{"compound": "NiAgAs2", "space_group": "P-3m1", "method": "DFT (r2SCAN)", "shear modulus [GPa]": 19.6, "Young's modulus [GPa]": 55.3, "Poisson ratio": 0.41, "density [g/cm³]": 7.67, "hydrostatic bulk modulus [GPa]": 102, "universal anisotropy index": 2.2}
{"compound": "TaNbW4", "space_group": "P-3m1", "method": "DFT (r2SCAN)", "shear modulus [GPa]": 110, "Young's modulus [GPa]": 291, "Poisson ratio": 0.32, "density [g/cm³]": 17, "hydrostatic bulk modulus [GPa]": 274, "universal anisotropy index": 0.16}
{"compound": "BaCu2O4Sr", "space_group": "Amm2, orthorhombic", "method": "DFT (r2SCAN)", "shear modulus [GPa]": 38.7, "Young's modulus [GPa]": 102, "Poisson ratio": 0.32, "density [g/cm³]": 5.60, "hydrostatic bulk modulus [GPa]": 86.4, "universal anisotropy index": 1.8}
{"compound": "AlHf2Si", "space_group": "Amm2, orthorhombic", "method": "DFT (r2SCAN)", "shear modulus [GPa]": 80.1, "Young's modulus [GPa]": 202, "Poisson ratio": 0.26, "density [g/cm³]": 9.52, "hydrostatic bulk modulus [GPa]": 138, "universal anisotropy index": 1.1}
{"compound": "SnGeS2", "space_group": "Pmc21", "method": "r2SCAN+rVV10", "shear modulus [GPa]": 24, "Young's modulus [GPa]": 58}
{"compound": "MgZr8", "space_group": "I4/mmm, tetragonal", "method": "DFT (r2SCAN)", "shear modulus [GPa]": 34, "Young's modulus [GPa]": 89}
{"compound": "N2OZr6", "space_group": "P-31m, trigonal", "method": "DFT (r2SCAN)", "shear modulus [GPa]": 93, "Young's modulus [GPa]": 236}
{"compound": "RuS4Y6", "space_group": "Cmcm, orthorhombic", "method": "DFT (r2SCAN)", "shear modulus [GPa]": 45.5, "Young's modulus [GPa]": 116, "Poisson ratio": 0.27, "density [g/cm³]": 5.07, "hydrostatic bulk modulus [GPa]": 84.3}
{"compound": "Ca2IrO6Ti", "space_group": "P21/c, monoclinic", "method": "DFT (r2SCAN)", "shear modulus [GPa]": 77}
{"compound": "SrPt3As", "space_group": "P4mm", "method": "DFT (r2SCAN)", "shear modulus [GPa]": 44.6, "Young's modulus [GPa]": 120, "Poisson ratio": 0.35, "density [g/cm³]": 12.8, "hydrostatic bulk modulus [GPa]": 127, "universal anisotropy index": 0.35}
{"compound": "FePt12Zn3", "space_group": "P4/mmm, tetragonal", "method": "DFT (r2SCAN)", "shear modulus [GPa]": 80.4, "Young's modulus [GPa]": 217, "Poisson ratio": 0.35, "density [g/cm³]": 18.3, "hydrostatic bulk modulus [GPa]": 238, "universal anisotropy index": 0.46}
{"compound": "MnFe2Sn3", "space_group": "Cmmm", "method": "DFT (r2SCAN)", "shear modulus [GPa]": 52}
{"compound": "BaGaMg", "space_group": "P4/nmm, tetragonal", "method": "DFT (r2SCAN)", "shear modulus [GPa]": 16.9, "Young's modulus [GPa]": 41.9, "Poisson ratio": 0.24, "density [g/cm³]": 4.18, "hydrostatic bulk modulus [GPa]": 26.1, "universal anisotropy index": 0.56}
{"compound": "Rb3KLi2Fe2F12", "space_group": "P4/nmm", "method": "DFT (r2SCAN)", "shear modulus [GPa]": 24, "Young's modulus [GPa]": 62}
{"compound": "CoLuO3 perovskite", "method": "DFT (r2SCAN)", "shear modulus [GPa]": 114, "Young's modulus [GPa]": 294}
{"compound": "SrZn2O3", "space_group": "Cmc21", "method": "DFT (r2SCAN)", "shear modulus [GPa]": 29, "Young's modulus [GPa]": 81}
{"compound": "CrN9Ta17", "space_group": "Cm, monoclinic", "method": "DFT (r2SCAN)", "shear modulus [GPa]": 145, "Young's modulus [GPa]": 372}
{"compound": "CoCuF6Ni", "space_group": "C2/c, monoclinic", "method": "r2SCAN+U", "shear modulus [GPa]": 34.0, "Young's modulus [GPa]": 91.3, "Poisson ratio": 0.34, "density [g/cm³]": 4.85, "hydrostatic bulk modulus [GPa]": 93.8, "universal anisotropy index": 0.40}
{"compound": "Sr3Ga3NbSi2O14", "space_group": "P321", "method": "DFT (r2SCAN)", "shear modulus [GPa]": 50, "Young's modulus [GPa]": 129}
{"compound": "InPt9Zr2", "space_group": "P4/mmm, tetragonal", "method": "DFT (r2SCAN)", "shear modulus [GPa]": 91.4, "Young's modulus [GPa]": 242, "Poisson ratio": 0.32, "density [g/cm³]": 17.5, "hydrostatic bulk modulus [GPa]": 231, "universal anisotropy index": 0.36}
{"compound": "Ag3PSe4", "space_group": "Pmn21, orthorhombic", "method": "DFT (r2SCAN)", "shear modulus [GPa]": 12.6, "Young's modulus [GPa]": 34.2, "Poisson ratio": 0.36, "density [g/cm³]": 5.71, "hydrostatic bulk modulus [GPa]": 40.6, "universal anisotropy index": 0.43}
{"compound": "Al2Pt5Zn", "space_group": "Cmmm, orthorhombic", "method": "DFT (r2SCAN)", "shear modulus [GPa]": 93.4, "Young's modulus [GPa]": 246, "Poisson ratio": 0.32, "density [g/cm³]": 15.7, "hydrostatic bulk modulus [GPa]": 224, "universal anisotropy index": 0.36}
{"compound": "As2O8SrTi", "space_group": "C2/m, monoclinic", "method": "DFT (r2SCAN)", "shear modulus [GPa]": 44.5, "Young's modulus [GPa]": 108, "Poisson ratio": 0.22, "density [g/cm³]": 4.13, "hydrostatic bulk modulus [GPa]": 54.2, "universal anisotropy index": 1.0}
{"compound": "Mg3Pd2In", "space_group": "P4/mmm", "method": "DFT (r2SCAN)", "shear modulus [GPa]": 25.9, "Young's modulus [GPa]": 69.5, "Poisson ratio": 0.34, "density [g/cm³]": 6.19, "hydrostatic bulk modulus [GPa]": 72.4, "universal anisotropy index": 2.4}
{"compound": "Pt9SnZn2", "space_group": "P4/mmm, tetragonal", "method": "DFT (r2SCAN)", "shear modulus [GPa]": 73.6, "Young's modulus [GPa]": 200, "Poisson ratio": 0.36, "density [g/cm³]": 18.2, "hydrostatic bulk modulus [GPa]": 230, "universal anisotropy index": 0.40}
{"compound": "Y5Sn3", "space_group": "P63/mcm", "method": "DFT (r2SCAN)", "shear modulus [GPa]": 48.2, "Young's modulus [GPa]": 116, "Poisson ratio": 0.21, "density [g/cm³]": 5.80, "hydrostatic bulk modulus [GPa]": 64.7, "universal anisotropy index": 0.09}
{"compound": "V2Ru5Rh", "space_group": "I4/mmm", "method": "DFT (r2SCAN)", "shear modulus [GPa]": 146, "Young's modulus [GPa]": 377, "Poisson ratio": 0.29, "density [g/cm³]": 11, "hydrostatic bulk modulus [GPa]": 298, "universal anisotropy index": 0.84}
{"compound": "La5Sn3Sr", "space_group": "P63/mcm, hexagonal", "method": "DFT (r2SCAN)", "shear modulus [GPa]": 24.8, "Young's modulus [GPa]": 63.0, "Poisson ratio": 0.27, "density [g/cm³]": 6.38, "hydrostatic bulk modulus [GPa]": 45.3, "universal anisotropy index": 0.31}
{"compound": "ordered Hf0.5Zr0.5Al", "space_group": "Amm2, orthorhombic", "method": "DFT (r2SCAN)", "shear modulus [GPa]": 78.3, "Young's modulus [GPa]": 193, "Poisson ratio": 0.23, "density [g/cm³]": 7.00, "hydrostatic bulk modulus [GPa]": 119, "universal anisotropy index": 0.66}
{"compound": "h-ZrRuP", "space_group": "P-62m", "method": "DFT (r2SCAN)", "shear modulus [GPa]": 95.4, "Young's modulus [GPa]": 251, "Poisson ratio": 0.31, "density [g/cm³]": 8.12, "hydrostatic bulk modulus [GPa]": 224, "universal anisotropy index": 0.05}
{"compound": "Ni3O6W", "space_group": "R-3, rhombohedral", "method": "r2SCAN+U", "shear modulus [GPa]": 66, "Young's modulus [GPa]": 175}
{"compound": "As4CdPb2Zn", "space_group": "I-4, tetragonal", "method": "r2SCAN+rVV10", "shear modulus [GPa]": 24, "Young's modulus [GPa]": 63}